Simulation summary

LiAuF2 [P63/mmc] | r²SCAN | net moment: 0.00 μB/formula unit
V8WGe [P2/m] | r²SCAN | total magnetic moment: 0.00 μB/formula unit
IrMn2O6 [P-31m] | r²SCAN+U | net magnetic moment: 5.00 μB/formula unit
Ti4SiN2 [Cmcm] | r²SCAN | total spin moment per formula unit: 0.00 μB
Al2AgLa [Cmcm] | r²SCAN | total spin moment per formula unit: 0.00 μB
hollandite KIr4O8 [C2/m] | r²SCAN (remark: the magnetic order is undecided) | total spin moment: 0.00 μB/formula unit
LiBaVS4 [Ama2] | PBE | net moment: 0.00 μB/formula unit
Ho4B2O9 [P1] | PBE (remark: 4f moments left out) | magnetic moment: 0.00 μB/formula unit